When the point defect Pt_Pd (next to 2 Cu, 3 In and 7 Pd) in Cu1 In1 Pd4 in C2/m (substitution level 1/24) is calculated with HSE06 hybrid DFT, the density of states within about 0.4 eV of the Fermi level is 0.287 states/eV per atom.
When Mn8FeGe7N16 in P-4 (double counting: fixed, bands: r2scan, kelvin: 900) is calculated with r²SCAN+DMFT at 900 K with a fixed double counting, paramagnetic, with an assumed rate for phonons, the paramagnet's resistivity at 900 K by DMFT is 1547 μΩ cm and the paramagnet's Seebeck coefficient at 900 K by DMFT is -5 μV/K.